Simulation summary

## Co2VGa (space group Fm-3m)
r²SCAN results
net moment: 0.50 μB per atom
experimental value: saturation moment per atom 0.487 μB (at 4.2 or 5 K)

## In4NSbPAs (space group Cm)
MACE-MPA-0 (machine-learned potential) results
bulk modulus: 62 GPa

## Zr2RuPt3Si4 (space group P-4m2)
PET-OMAD-S (machine-learned potential) results
lowest optical phonon at the zone centre (negative if imaginary): 66.29 cm⁻¹

## V(110)/TiO2(101) (rutile structure)
r2SCAN+rVV10 results
spacing: 1.33 Å

## CrMnB4 (space group P6/mmm)
r²SCAN results
volume: 7.9 Å³ per atom

## Ge3SeS2 (space group P21/m), electrons
HSE06+SOC results
highest power factor over relaxation time (with a coefficient of at least 100 microvolt per K, 300 K): 5.9 ×10¹⁰ W/(m K² s)
highest power factor over relaxation time (with a coefficient of at least 100 microvolt per K, 600 K): 52 ×10¹⁰ W/(m K² s)

## C6H4Br2ClN (space group P21/c)
r2SCAN+rVV10 results
mean Bader basin volume (C): 9.7 Å³
mean Bader basin volume (H): 4.9 Å³
mean Bader basin volume (N): 15.3 Å³
mean Bader basin volume (Br): 33.3 Å³
mean Bader basin volume (Cl): 28.8 Å³

## Cd4BeS5 (space group I-4), Be vacancy, in the growth that favours it most
r2SCAN with HSE06 band edges results
remark: further charges may be stable
formation energy with Fermi level at valence band top (charge +4): 0.98 eV
formation energy with Fermi level at valence band top (charge +3): 1.03 eV
formation energy with Fermi level at valence band top (charge +2): 1.03 eV
formation energy with Fermi level at valence band top (charge 0): 2.51 eV
formation energy with Fermi level at valence band top (charge -1): 3.41 eV
formation energy with Fermi level at valence band top (charge -2): 4.69 eV

## MoCr8 (space group I4/mmm)
r²SCAN results
density of states within about 0.2 eV of the Fermi level: 0.590 states/eV per atom

## potassium nitrate-IV
r²SCAN results
remark: without LO-TO splitting
top optical phonon: 1432 cm⁻¹

## CaAg3 (space group Pmmn)
r²SCAN results
resistivity times mean free path along worst axis: 15.1 ×10⁻¹⁶ Ω m²

## Cu2HgO4 (space group I41/amd), (105) surface, Cu (out of 3 Cu) termination above 2 O (out of HgO3) and Cu, from the bulk band edges
r²SCAN results
surface electron affinity: 6.36 eV

## BaLaGaSe4 (space group P21/m)
r2SCAN+rVV10 results
electrons per atom (filled shells, Ba 5p): 6.0
band centre from the valence band top (filled shells, Ba 5p): -13.05 eV
electrons per atom (filled shells, La 5d): 1.7
electrons per atom (filled shells, La 4f): 0.2
band centre from the valence band top (filled shells, La 4f): -1.53 eV
electrons per atom (filled shells, Ga 4s): 1.0

## Mg3PdPt2In3 (space group P-62m)
r²SCAN results
absorption of a small sphere in water (400 to 700 nm): 23 μm²/μm³
absorption of a small sphere in water (700 to 1350 nm): 3.0 μm²/μm³

## ZnInCrS4 (space group Imma), T = 600 K
r²SCAN results
lattice thermal conductivity (a): 4.3 W/(m K)
lattice thermal conductivity (b): 3.5 W/(m K)
lattice thermal conductivity (c): 3.7 W/(m K)

## Sr3Ga3N5 (space group P-1), electrons
HSE06+SOC results
Seebeck coefficient at 300 K (doping 1e+18 per cm³): -311 μV/K
Seebeck coefficient at 300 K (doping 1e+19 per cm³): -134 μV/K
Seebeck coefficient at 300 K (doping 1e+20 per cm³): -36 μV/K

## Y2AgCuO4 (space group P-6m2)
r²SCAN results
refractive indices for light polarised (across c): 2.185
refractive indices for light polarised (along c): 2.086

## Zn0.1875Cd0.8125Se/Cd0.5Mg0.5S0.4375Se0.5625 on InP(001)
HSE06+SOC results
electron barrier from the first layer into the second: 0.515 eV
hole barrier from the first layer into the second: 0.637 eV
calculated first layer's gap: 1.46 eV
calculated second layer's gap: 2.61 eV

## SrAu2SnS4 (space group I222), electrons
r2SCAN+SOC results
Seebeck coefficient at 300 K (doping 1e+18 per cm³): -386 μV/K
Seebeck coefficient at 300 K (doping 1e+19 per cm³): -196 μV/K
Seebeck coefficient at 300 K (doping 1e+20 per cm³): -59 μV/K
Seebeck coefficient at 300 K (doping 1e+21 per cm³): -35 μV/K

## ScCr2As2 (space group P4/nmm)
r2SCAN+rVV10 results
energy of formation: -0.73 eV per atom

## Tl2TeI4Cl2 (space group C2/m)
r2SCAN+rVV10 results
mean Bader charge (Tl): 0.70 e
mean Bader charge (Te): 1.22 e
mean Bader charge (I): -0.36 e
mean Bader charge (Cl): -0.60 e

## CaMg30VO32 (space group P4/mmm), at 600 K
r2SCAN+U results
frequency below which heat is carried (50%): 98 cm-1
frequency below which heat is carried (90%): 265 cm-1

## C7H6CuIN4 (space group C2), electrons
HSE06+SOC results
remark: The electrons are so heavy that they may hop rather than move in bands, which the calculation assumes
highest power factor over relaxation time (300 K): 8.6 ×10¹⁰ W/(m K² s)
highest power factor over relaxation time (600 K): 7.3 ×10¹⁰ W/(m K² s)
highest power factor over relaxation time (900 K): 6.0 ×10¹⁰ W/(m K² s)

## F-43m BN(100) with a C2/c BiVO4(010) overlayer
r2SCAN+rVV10 results
work of separation: 3.87 J/m²
shortest distance across: 1.47 Å
interface dipole: -3.63 eV